r2SCAN meta-GGA predicts that Hg2 Li1 Zn1 (Cmcm) has a magnetization M of 0.00 μB/atom.